| formula | space group | system | theory | remark | result |
|---|---|---|---|---|---|
| LiSnBr3 | R3c | (11-20) surface, 3.6 Å film | r²SCAN | - | surface electron affinity χ 2.83 eV |
| GeSb4Se7 | P-3m1 | (0001) facet, Se-terminated, with Sb, Se and Ge beneath, from the bulk band edges | HSE06 | - | surface electron affinity χ 4.73 eV |
| cubic potassium manganese fluoride | - | (1 1 0) facet, terminated by a half-occupied layer of F, with KMnF beneath, from the bulk band edges | HSE06 | - | surface electron affinity χ 1.64 eV |
| cubic perovskite potassium nickel trifluoride | - | (1 1 0) facet, terminated by a half-occupied layer of F, with KNiF beneath, from the bulk band edges | r²SCAN+U | - | surface electron affinity χ 3.10 eV |
| bismuth selenobromide | Pnma | (0 0 1) facet, Br-terminated, with Bi beneath, from the bulk band edges | r²SCAN+rVV10 | - | surface electron affinity χ 4.84 eV |
| Sr2ScSbO6 | P21/c | (001) surface, ending in Sr2O2 over 2 O, from the bulk band edges | r²SCAN | - | surface electron affinity χ -0.13 eV |
| vanadium diselenide | Cmce | freestanding sheet, 2 layers thick | v2-sregTM | - | surface electron affinity χ 5.43 eV |
| TaCrF6 | I4/mmm | (1 0 1) facet, Cr-terminated, with 2 F beneath, from the bulk band edges | HSE06 | - | surface electron affinity χ 2.82 eV |
| VTiO3 | R3c | (10-11) facet, terminated by a half-occupied layer of O, with V, O and Ti beneath, from the bulk band edges | r²SCAN+U | - | surface electron affinity χ 2.49 eV |
| BiAl2Sb | I-42d | (1 0 1) facet, terminated by a half-occupied layer of Al, with Bi beneath, from the bulk band edges | r²SCAN+rVV10 | - | surface electron affinity χ 3.73 eV |
| CuAu-ordered In0.5Ga0.5P | P-4m2 | (0 0 1) facet, terminated by a half-occupied layer of Ga, with P beneath, from the bulk band edges | r²SCAN | - | surface electron affinity χ 3.78 eV |
| MgZnTe2 | - | (110) film, about 11 Å thick | LDA | - | electron affinity χ 3.66 eV |
| GaPdLiF6 | P-31c | (0001) facet, terminated by a half-occupied layer of Pd, with 3 F beneath, from the bulk band edges | HSE06 | - | surface electron affinity χ 5.41 eV |
| NiMgBaF6 | P-31c | (10-10) facet, terminated by Ni (out of MgNi), with a half-occupied layer of F, a half-occupied layer of F, Mg (out of MgNi) and Ba2F4 beneath, from the bulk band edges | r²SCAN+U | - | surface electron affinity χ 1.68 eV |
| cubic barium chloride | Fm-3m | (1 1 0) facet, BaCl2-terminated, with BaCl2 beneath, from the bulk band edges | HSE06 | - | surface electron affinity χ 0.59 eV |
| ZnCu2SiSe3S | Cm | (1 1 -1) facet, terminated by a half-occupied layer of Zn, with S beneath, from the bulk band edges | HSE06 | - | surface electron affinity χ 3.96 eV |
| ordered In0.875Ga0.125P | F-43m | (1 1 0) facet, P-terminated, with In4P2 beneath, from the bulk band edges | HSE06 | - | surface electron affinity χ 4.14 eV |
| Sr5Si2N6 | C2/c | (110) surface, ending in N over Sr, from the bulk band edges | r²SCAN | - | surface electron affinity χ 0.45 eV |
| ZnCdMg14O16 | Pmmm | (1 0 0) facet, Mg8O8-terminated, with Mg6CdZnO8 beneath, from the bulk band edges | r²SCAN | - | surface electron affinity χ 0.92 eV |
| SrInAlTe4 | - | (100) film, about 12 Å thick (on the ordered crystal's own axes) | r²SCAN | - | electron affinity χ 4.22 eV |
| Bi2Ca3Te6 | R-3m | (0001) facet, Te-terminated, with Bi beneath, from the bulk band edges | HSE06 | - | surface electron affinity χ 4.05 eV |
| potassium lutetium sulfide | R-3m | (0001) facet, terminated by a half-occupied layer of K, with S beneath, from the bulk band edges | r²SCAN | The ionisation energy lies outside the usual range, so it may be wrong | surface electron affinity χ -0.93 eV |
| cristobalite-type germania | P4_12_12 | (1 0 0) facet, d_slab = 12.5 Å | r²SCAN+rVV10 | - | surface electron affinity χ 4.64 eV |
| ordered Mg0.4Cd0.6S | R-3m | (11-20) facet, d_slab = 3.8 Å | HSE06 | - | surface electron affinity χ 3.78 eV |